DFT results

HSE06 hybrid DFT gives Nb3PtN [Pmmm, #47] an electronic DOS in a window of about ±0.2 eV centered on the Fermi energy of 0.455 states/eV per atom.
HSE06 hybrid DFT gives BeHgPb2As4 [I-42m, #121] an electronic DOS in a window of about ±0.2 eV centered on the Fermi energy of 0.062 states/eV per atom.
HSE12s predicts that Hf3CN2 [Immm] (on the lattice of Ti3CN2) has an electronic DOS in a window of about ±0.2 eV centered on the Fermi energy of 0.179 states/eV per atom.
HSE12s predicts that the Ag2CuIn4(110) surface [C2/m, #12] (12.2 Å thick film) (remark: doubtful) has an electronic DOS in a window of about ±0.2 eV centered on the Fermi energy of 0.377 states/eV per atom.
PBEsol+SOC predicts that La2NiC2 [I4/mmm, #139] has an electronic DOS in a window of about ±0.2 eV centered on the Fermi energy of 1.057 states/eV per atom.
rev-vdW-DF2 gives Mo4Cu3Pt [Fmm2, #42] (with the lattice vectors of Mo4Ir3Pt) an electronic DOS in a window of about ±0.2 eV centered on the Fermi energy of 0.704 states/eV per atom.
HSE06 hybrid DFT gives Nb2BiN6 [C2/m, #12] (with the lattice vectors of Nb2BiO6) an electronic DOS in a window of about ±0.2 eV centered on the Fermi energy of 0.598 states/eV per atom.
MS-B86bl gives Hf2Ta3Pt [R-3m, #166] an electronic DOS in a window of about ±0.2 eV centered on the Fermi energy of 0.676 states/eV per atom.
MS-PBEl gives Fe4IrGa5 [P4/mmm, #123] an electronic DOS in a window of about ±0.2 eV centered on the Fermi energy of 0.606 states/eV per atom, a spin polarization near the Fermi level of -36.79 % and a largest atomic spin magnetic moment of 1.613 μB.
rMS-RPBEl predicts that Cu3AsS4 [P-43m, #215] (biaxial ε_∥ = +1.6%, (001) plane) has an electronic DOS in a window of about ±0.2 eV centered on the Fermi energy of 0.334 states/eV per atom, an energy relative to the unstrained structure of 2.398 meV/atom and a mean in-plane stress σ_∥ (positive = tensile) of 1.632 GPa.
HSE06 hybrid DFT gives WMoRuPt [Pmmm] an electronic DOS in a window of about ±0.2 eV centered on the Fermi energy of 0.425 states/eV per atom and a mean Fermi velocity ⟨v_F⟩ of 7.307 10⁵ m/s.
SCAN predicts that Zr2AlSb3 [P-4m2, #115] has an electronic DOS in a window of about ±0.2 eV centered on the Fermi energy of 0.346 states/eV per atom.
DFT (PBEsol) gives PdRuSi2 [P4mm, #99] an electronic DOS in a window of about ±0.2 eV centered on the Fermi energy of 0.554 states/eV per atom, a mean Fermi velocity ⟨v_F⟩ of 2.543 10⁵ m/s, a C11 of 217.9 GPa, a C12 of 230.7 GPa, a C13 of 162.8 GPa and a C33 of 290.0 GPa.
vdW-DF-cx predicts that the BaZrP2(11-20) surface [R-3m, #166] (5.9 Å thick film) has an electronic DOS in a window of about ±0.2 eV centered on the Fermi energy of 0.607 states/eV per atom.
TM gives manganese distannide [P4/mmm, #123] (remark: not the ground state) an electronic DOS in a window of about ±0.2 eV centered on the Fermi energy of 0.625 states/eV per atom, a mean Fermi velocity ⟨v_F⟩ of 5.622 10⁵ m/s, a spin polarization near the Fermi level of -7.43 % and a largest atomic spin magnetic moment of 3.044 μB. Measurements on MnSn2 (CuAl2 (C16) type, I4/mcm) find an ordered moment of 2.36 μB (for Mn, 77 K, neutron diffraction).
r2SCAN meta-GGA predicts that BaRh2B2 [I4/mmm, #139] has an electronic DOS in a window of about ±0.2 eV centered on the Fermi energy of 0.235 states/eV per atom.